First-principles data

| Formula | Symmetry | Theory | Remark | Result |
|---|---|---|---|---|
| tetragonal PtS | - | GFN1-xTB (tight binding) | doubtful: it relaxed to a cell whose proportions differ from the given one's by over 8% | volume of the unit cell 74.49 Å³; number of formula units Z 2 |
| orthorhombic Pd1 Sb1 Zr1 | Pnma, orthorhombic | DFT (r2SCAN) | - | volume of the unit cell 236.5 Å³; number of atoms in the cell 12 |
| Ni3S4 | Fd-3m | DFT (PBEsol) | - | volume of the unit cell (Z = 8) 806.6 Å³ |
| Sc3HfCu2 | P4/mmm | optB88-vdW | - | volume of the unit cell 114.3 Å³; number of atoms in the cell 6; volume per atom 19.05 Å³ |
| orthorhombic Ge2 La7 Rh2 | Imm2, orthorhombic | DFT (r2SCAN) | - | volume of the unit cell 635.6 Å³; number of formula units Z 2 |
| hexagonal B1 La1 Pt3 | P6/mmm, hexagonal | MACE-MPA-0 (machine-learned potential) | - | volume of the unit cell (Z = 2) 172.1 Å³; volume per atom 17.21 Å³ |
| monoclinic Hg1 Se6 Zn5 | Pm, monoclinic | DFT (r2SCAN) | - | volume of the unit cell (Z = 1) 285.3 Å³ |
| MgAuIn | F-43m | DFT (PBEsol) | - | volume of the unit cell 265.6 Å³; number of formula units Z 4 |
| orthorhombic Al3 As4 Ga1 | Amm2, orthorhombic | DFT (PBEsol) | - | volume of the unit cell 364.8 Å³; number of formula units Z 2 |
| monoclinic Ni2 Sr5 Zn5 | C2/m, monoclinic | DFT (r2SCAN) | - | volume of the unit cell (24 atoms) 641.3 Å³; volume per atom 26.72 Å³ |
| orthorhombic Co5 Pd1 Ti6 | Immm, orthorhombic | DFT (r2SCAN) | - | volume of the unit cell (24 atoms) 331.1 Å³; volume per atom 13.79 Å³ |
| tetragonal Ca1 Fe1 Ge2 Mn1 | I-4m2, tetragonal | DFT (PBEsol) | - | volume of the unit cell (10 atoms) 162.1 Å³ |
| rhombohedral Ge5 Si9 | R3m, rhombohedral | GFN1-xTB (tight binding) | - | volume of the unit cell (hexagonal axes, Z = 3) 955.8 Å³ |
| hexagonal Br2 Hf1 O1 | P63/mmc, hexagonal | r²SCAN+rVV10 | - | volume of the unit cell (8 atoms) 163.7 Å³; volume per atom 20.46 Å³ |
| orthorhombic Br4 Cd1 Cs2 | Ama2, orthorhombic | r²SCAN+rVV10 | - | volume of the unit cell (28 atoms) 1140 Å³ |
| rhombohedral Ac3 Rh2 | R-3, rhombohedral | DFT (r2SCAN) | - | volume of the unit cell (hexagonal axes) 1332 Å³; number of atoms in the cell 45; volume per atom 29.60 Å³ |
| ZrMn2Ga3 | P4/mmm | DFT (PBEsol) | - | volume of the unit cell (Z = 1) 88.14 Å³; volume per atom 14.69 Å³ |
| Heusler LiPd2Ge | Fm-3m | LAK | - | volume of the unit cell 232.2 Å³; number of atoms in the cell 16 |
| cubic Cl6 Cs1 Sn1 Tl1 | F-43m, cubic | DFT (PBEsol) | - | volume of the unit cell 1034 Å³; number of formula units Z 4; volume per atom 28.72 Å³ |
| Nb4Fe4Ge3Si4 | I4/mmm | DFT (r2SCAN) | - | volume of the unit cell (Z = 4) 823.8 Å³ |
| UV2O6 | P-31m | PET-OMat-S (machine-learned potential) | - | volume of the unit cell (9 atoms) 106.9 Å³ |
| monoclinic Cr3 Mn2 V1 | Cm, monoclinic | DFT (r2SCAN) | - | volume of the unit cell 161.5 Å³; number of formula units Z 2; volume per atom 13.46 Å³ |
| monoclinic Hg1 Pb2 S5 Sn2 | Cm, monoclinic | DFT (r2SCAN) | - | volume of the unit cell (20 atoms) 501.2 Å³; volume per atom 25.06 Å³ |
| rhombohedral B1 Na1 O2 | R-3c, rhombohedral | DFT (r2SCAN) | - | volume of the unit cell (hexagonal axes) 773.3 Å³; number of formula units Z 18 |
| YFe3Ga4O12 | C2 | PBE+U | - | volume of the unit cell 501.6 Å³; number of formula units Z 2; volume per atom 12.54 Å³ |
| trigonal Mn1 Ni2 O3 | P-3m1, trigonal | DFT (r2SCAN) | - | volume of the unit cell 57.12 Å³; number of atoms in the cell 6 |
| AgZnAsO4 | I-4 | r²SCAN+D3(BJ)-ATM | - | volume of the unit cell 199.6 Å³; number of formula units Z 2; volume per atom 14.26 Å³ |
| B1 NaCl | - | rVV10 | - | volume of the unit cell 175.6 Å³; number of formula units Z 4 |
| monoclinic Fr2 H6 K3 Rb1 | Cm, monoclinic | PET-MAD-S 1.6 (machine-learned potential) | - | volume of the unit cell 658.3 Å³; number of formula units Z 2 |
| CoGe2 | Fm-3m | DFT (LDA) | - | volume of the unit cell (12 atoms) 170.4 Å³ |
| MoW2GeSi5 | Cm | DFT (PBE) | - | volume of the unit cell 253.0 Å³; number of formula units Z 2 |
| monoclinic Ag2 Cd1 Sn1 Te4 | Pc, monoclinic | DFT (r2SCAN) | - | volume of the unit cell 544.0 Å³; number of formula units Z 2 |